First-principles data

Compound, Space group, System, Theory, Result, expt.
Sc₃TiN₄, Pm3̄m, -, GGA-PBEsol, mean linear thermal expansion coefficient at 300 K 8.079 10⁻⁶/K; mean Grüneisen parameter at 300 K 1.944; heat capacity at constant pressure at 300 K 151.36 J/(mol K); entropy at 298.15 K 118.16 J/(mol K), -
NaTl-type LiCd, Fd3̄m, -, PET-OMAD-S (machine-learned potential), lowest optical phonon at the zone centre (negative if imaginary) 119.8 cm⁻¹; mean linear thermal expansion coefficient at 300 K 26.54 10⁻⁶/K; mean Grüneisen parameter at 300 K 1.560; heat capacity at constant pressure at 300 K 47.76 J/(mol K); entropy at 298.15 K 69.34 J/(mol K), linear thermal expansion coefficient = 38 10⁻⁶/K (293 K)
NaMgAs, P4/nmm, -, PET-OMAD-S (machine-learned potential), lowest optical phonon at the zone centre (negative if imaginary) 85.53 cm⁻¹; mean linear thermal expansion coefficient at 300 K 31.18 10⁻⁶/K; thermal expansion coefficient across the c axis at 300 K 36.62 10⁻⁶/K; thermal expansion coefficient along the c axis at 300 K 20.31 10⁻⁶/K; mean Grüneisen parameter at 300 K 1.771; heat capacity at constant pressure at 300 K 73.95 J/(mol K), -
ZrAl, P4/mmm, -, PET-OMAD-S (machine-learned potential), mean linear thermal expansion coefficient at 300 K 9.136 10⁻⁶/K; mean Grüneisen parameter at 300 K 1.413; heat capacity at constant pressure at 300 K 46.46 J/(mol K); entropy at 298.15 K 57.92 J/(mol K), -
B1 gadolinium nitride (GdN), -, -, "r²SCAN, harmonic, at constant volume", harmonic heat capacity at 298 K by r2SCAN 43.2 J/(mol K), heat capacity = 11.584 cal/(mol K) (293 K)
BeCo₂O₄, Fd3̄m, -, "PBEsol, harmonic, at constant volume", harmonic heat capacity at 298 K by PBEsol 112.0 J/(mol K), -
LaRhGeSi, Cmcm, -, "PET-OMat, quasi-harmonic to first order, at constant pressure (on a structure that the potential relaxed and DFT didn't)", heat capacity at constant pressure at 300 K by a learned potential 95.6 J/(mol K), -
ScAl₂In, P4/mmm, -, PET-OMAD-S (machine-learned potential), mean linear thermal expansion coefficient at 300 K 17.15 10⁻⁶/K; mean Grüneisen parameter at 300 K 1.910; heat capacity at constant pressure at 300 K 95.24 J/(mol K); entropy at 298.15 K 119.32 J/(mol K), -
CsPaSe₃, Pm3̄m, element: Cs, "r²SCAN+rVV10, harmonic, at constant volume", harmonic heat capacity at 298 K by r2SCAN 121.5 J/(mol K), -
ZrTiNi₂Sn₂, P4̄m2, -, PET-OMAD-S (machine-learned potential), mean linear thermal expansion coefficient at 300 K 9.184 10⁻⁶/K; mean Grüneisen parameter at 300 K 1.554; heat capacity at constant pressure at 300 K 141.54 J/(mol K); entropy at 298.15 K 183.54 J/(mol K), -
CaPd₂Ge₂, I4/mmm, element: Ge, "PBEsol, harmonic", ratio of the lowest phonon gap's upper edge to its lower (1 if there is no gap) by PBEsol 1.04; zero-point energy by PBEsol 26.6 meV per atom; vibrational entropy at 298 K by PBEsol 187.5 J/(mol K); mean frequency of Ge's vibrations by PBEsol 168 cm⁻¹; mean force constant of Ge by PBEsol 137 N/m; root-mean-square displacement of Ge along one axis at 0 K by PBEsol 0.043 Å, -
HfSi, Cmcm, -, "PBEsol, harmonic, at constant volume", harmonic heat capacity at 298 K by PBEsol 44.0 J/(mol K), -
LaRhSeO₆, P312, temperature: 300, "PET-OMat, anharmonic (SCPH), at 300 K, on a structure that the potential relaxed and DFT didn't", volume at 300 K by SCPH in a learned potential 13.31 Å³ per atom; vibrational entropy at 300 K by SCPH in a learned potential 178.2 J/(mol K), -
AgAl, I41/amd, -, GGA-PBEsol, entropy at 298.15 K 75.08 J/(mol K), -
Al₃NP₂, P3m1, -, GGA-PBEsol, lowest optical phonon at the zone centre (negative if imaginary) 86.77 cm⁻¹; mean linear thermal expansion coefficient at 300 K 5.982 10⁻⁶/K; thermal expansion coefficient across the c axis at 300 K 9.678 10⁻⁶/K; mean Grüneisen parameter at 300 K 0.934; heat capacity at constant pressure at 300 K 119.16 J/(mol K); entropy at 298.15 K 118.14 J/(mol K), -
ScNiC₂, P4/nmm, -, "PBEsol, quasi-harmonic to first order, at constant pressure", heat capacity at constant pressure at 300 K by PBEsol 76.8 J/(mol K), -